{"formula": "hexagonal Ni₅Ge₂Bi", "sg": "P6₃/mmc", "xc": "r²SCAN+rVV10", "unit cell volume (16 atoms) [Å³]": 213.1, "volume per atom [Å³]": 13.32}
{"formula": "tetragonal Hf₂Zr₂O", "sg": "P4/mmm", "xc": "r²SCAN", "unit cell volume (5 atoms) [Å³]": 92.30}